DFT results

Mg2SnSe4 (space group I-42m) by DFT-PBEsol => unit-cell volume 394.7 Å³, number of formula units Z 2
otavite (CdCO3) (space group R-3c, #167) by MACE-MPA-0 (machine-learned potential) => unit-cell volume (hexagonal axes, Z = 6) 359.4 Å³, volume per atom 11.98 Å³
Ag1 Ca2 Mg1 (space group Amm2, #38) by DFT-r2SCAN => unit-cell volume 238.6 Å³, number of formula units Z 2
K2 Sb1 Sc1 Te4 (space group P2/m, #10) by mBEEF => unit-cell volume (Z = 1) 276.5 Å³
TaNb3As2P2 (space group Cm) by DFT-PBEsol => unit-cell volume 261.1 Å³, number of formula units Z 2, volume per atom 16.32 Å³
O4 Sn1 Ti1 (space group Cmmm, #65) by mBEEF => unit-cell volume 135.8 Å³, number of atoms in the cell 12, volume per atom 11.31 Å³
MgZnNa2F6 (space group Fm-3m) by DFT-HSE06 => unit-cell volume 496.9 Å³, number of formula units Z 4
Ag4 Hf1 Mg1 (space group Cmmm, #65) by DFT-PBEsol => unit-cell volume 210.5 Å³, number of formula units Z 2
Ca1 Mg7 Se8 (space group F-43m, #216) by PET-OMAD-S (machine-learned potential) => unit-cell volume (Z = 4) 1738 Å³, volume per atom 27.16 Å³
Cu1 Pd1 Sn2 (space group Pnnm, #58) by DFT-PBEsol => unit-cell volume (8 atoms) 152.3 Å³
cubic Rb2SiF6 (space group Fm-3m) by DFT-r2SCAN => unit-cell volume (36 atoms) 589.7 Å³, volume per atom 16.38 Å³
W10AgAu (space group C2/m) by DFT-PBEsol => unit-cell volume (Z = 2) 381.4 Å³
Se2 Sn1 (space group Fd-3m, #227) by PBE+D3(BJ) => unit-cell volume (48 atoms) 1296 Å³, volume per atom 26.99 Å³
Co1 Fe1 Ge2 (space group R3m, #160) by DFT-r2SCAN => unit-cell volume (hexagonal axes, Z = 15) 921.6 Å³
Mo3 N1 Zn3 (space group Fd-3m, #227) by DFT-HSE06 => unit-cell volume 1419 Å³, number of formula units Z 16, volume per atom 12.67 Å³
CsCl-type ScAg by DFT-PBEsol => unit-cell volume 38.71 Å³, number of formula units Z 1
B20 CoGe (space group P213) by LAK => unit-cell volume 99.59 Å³, number of formula units Z 4
Mg8SnGe3 (space group Pm-3m) by PET-OMAD-S (machine-learned potential) => unit-cell volume (12 atoms) 269.4 Å³
Al5 Hf1 Ni2 (space group I4/mmm, #139) by optB88-vdW => unit-cell volume 236.7 Å³, number of formula units Z 2
Mo1 N1 O1 (space group Pc, #7) by DFT-r2SCAN => unit-cell volume (Z = 4) 135.8 Å³
Al3 Ge2 Mg3 Pt1 (space group P-62m, #189) by DFT-HSE06 => unit-cell volume (Z = 1) 158.0 Å³
Fe2 Ni2 Pt1 (space group R-3m, #166) by MACE-MPA-0 (machine-learned potential) => unit-cell volume (hexagonal axes, Z = 3) 190.8 Å³
Ba1 Cd5 Mg5 Sr1 (space group Pmmm, #47) by DFT-r2SCAN => unit-cell volume 317.5 Å³, number of formula units Z 1
L12 ScIr3 (space group Pm-3m, #221) by DFT-HSE06 => unit-cell volume (4 atoms) 59.96 Å³, volume per atom 14.99 Å³